1. Mn₂Ir₅ZnB₂ (P4/mbm, tetragonal): r²SCAN E_above_hull 0.0 meV/atom, E_coh 6.01 eV per atom, density of states at the Fermi level 0.35 per eV per atom, band-structure Sommerfeld coefficient γ_band 8.1 mJ/(mol K²), volumetric mass density 15.18 g cm⁻³, spin-orbit-corrected formation energy per atom -0.397 eV per atom
2. Ag5CuF8 (I-4): r²SCAN phonon entropy at 50 K 88 J/(mol K), phonon entropy at 100 K 204 J/(mol K), phonon entropy at 200 K 384 J/(mol K), phonon entropy at 298 K 507 J/(mol K), phonon entropy at 600 K 741 J/(mol K), phonon entropy at 1000 K 917 J/(mol K)
3. ScNb₂O₆ (P2₁/c, monoclinic): PBEsol+DMFT linear specific heat coefficient γ 13.392 mJ/(mol K²)
4. SrRhSb (P2₁/c, monoclinic): r²SCAN+rVV10 E_above_hull 4 meV/atom, E_coh 4.38 eV per atom, density of states at the Fermi level 0.25 per eV per atom, band-structure Sommerfeld coefficient γ_band 1.77 mJ/(mol K²), volumetric mass density 6.75 g cm⁻³, spin-orbit-corrected formation energy per atom -0.856 eV per atom